Simulation summary

* Be1 Cu2 Sn1 Te4 in I-4, at 600 K: r2SCAN+rVV10 κL along a in a single 100 nm grain 2.5 W m-1 K-1, κL ∥ b (within one 100 nm grain) 2.5 W m-1 K-1, grain-interior phonon thermal conductivity parallel to c at 100 nm grain size 2.0 W m-1 K-1
* BaSr2Bi2 in P-3m1, at 300 K: r2SCAN+rVV10 κL along a in a single 100 nm grain 0.98 W m-1 K-1, κL ∥ b (within one 100 nm grain) 0.98 W m-1 K-1, grain-interior phonon thermal conductivity parallel to c at 100 nm grain size 1.2 W m-1 K-1
* Nd4 S12 Si3 in R3c, at 600 K: r²SCAN κL along a in a single 100 nm grain 0.37 W m-1 K-1, κL ∥ b (within one 100 nm grain) 0.37 W m-1 K-1, grain-interior phonon thermal conductivity parallel to c at 100 nm grain size 0.53 W m-1 K-1
* Ca1 Mg5 Sb4 in P-3m1, at 300 K: r2SCAN+rVV10 κL along a in a single 100 nm grain 1.4 W m-1 K-1, κL ∥ b (within one 100 nm grain) 1.4 W m-1 K-1, grain-interior phonon thermal conductivity parallel to c at 100 nm grain size 1.1 W m-1 K-1
* Bi1 Ca1 O3 in R3, at 600 K: r²SCAN κL along a in a single 100 nm grain 1.8 W m-1 K-1, κL ∥ b (within one 100 nm grain) 1.8 W m-1 K-1, grain-interior phonon thermal conductivity parallel to c at 100 nm grain size 1.5 W m-1 K-1
* Cu4 P10 Sn1 in R3m, at 600 K: r²SCAN κL along a in a single 100 nm grain 1.1 W m-1 K-1, κL ∥ b (within one 100 nm grain) 1.1 W m-1 K-1, grain-interior phonon thermal conductivity parallel to c at 100 nm grain size 1.2 W m-1 K-1
* Ag6 Nb1 S8 Ta1 in P-4m2, at 300 K: r2SCAN+rVV10 κL along a in a single 100 nm grain 0.99 W m-1 K-1, κL ∥ b (within one 100 nm grain) 0.99 W m-1 K-1, grain-interior phonon thermal conductivity parallel to c at 100 nm grain size 1.0 W m-1 K-1
* O7 Si2 V1 Zr1 in C2, at 300 K: r2SCAN+U κL along a in a single 100 nm grain 5.1 W m-1 K-1, κL ∥ b (within one 100 nm grain) 4.2 W m-1 K-1, grain-interior phonon thermal conductivity parallel to c at 100 nm grain size 4.9 W m-1 K-1
* F2 Gd2 O1 Se1 in P6₃/m, at 300 K: r²SCAN κL along a in a single 100 nm grain 1.3 W m-1 K-1, κL ∥ b (within one 100 nm grain) 1.3 W m-1 K-1, grain-interior phonon thermal conductivity parallel to c at 100 nm grain size 4.7 W m-1 K-1
* Ba2 La2 Se5 in Cmce, at 300 K: r2SCAN+rVV10 κL along a in a single 100 nm grain 1.0 W m-1 K-1, κL ∥ b (within one 100 nm grain) 0.98 W m-1 K-1, grain-interior phonon thermal conductivity parallel to c at 100 nm grain size 1.2 W m-1 K-1
* Dy2SnS5 in Pbam, at 300 K: r²SCAN κL along a in a single 100 nm grain 1.8 W m-1 K-1, κL ∥ b (within one 100 nm grain) 2.3 W m-1 K-1, grain-interior phonon thermal conductivity parallel to c at 100 nm grain size 3.3 W m-1 K-1
* Cr1 O1 Se1 in C2/m, at 600 K: r²SCAN κL along a in a single 100 nm grain 4.0 W m-1 K-1, κL ∥ b (within one 100 nm grain) 6.0 W m-1 K-1, grain-interior phonon thermal conductivity parallel to c at 100 nm grain size 6.9 W m-1 K-1
* defect chalcopyrite zinc gallium selenide, at 300 K: r²SCAN κL along a in a single 100 nm grain 3.8 W m-1 K-1, κL ∥ b (within one 100 nm grain) 3.8 W m-1 K-1, grain-interior phonon thermal conductivity parallel to c at 100 nm grain size 5.0 W m-1 K-1
* As1 Au1 O4 in C2/c, at 300 K: r²SCAN κL along a in a single 100 nm grain 7.3 W m-1 K-1, κL ∥ b (within one 100 nm grain) 2.4 W m-1 K-1, grain-interior phonon thermal conductivity parallel to c at 100 nm grain size 6.7 W m-1 K-1
* double perovskite La₂NiPtO₆, at 600 K: r2SCAN+U κL along a in a single 100 nm grain 2.1 W m-1 K-1, κL ∥ b (within one 100 nm grain) 1.9 W m-1 K-1, grain-interior phonon thermal conductivity parallel to c at 100 nm grain size 2.0 W m-1 K-1
* Mg2 Nb1 O6 Sc1 in R3, at 600 K: r²SCAN κL along a in a single 100 nm grain 3.5 W m-1 K-1, κL ∥ b (within one 100 nm grain) 3.5 W m-1 K-1, grain-interior phonon thermal conductivity parallel to c at 100 nm grain size 3.4 W m-1 K-1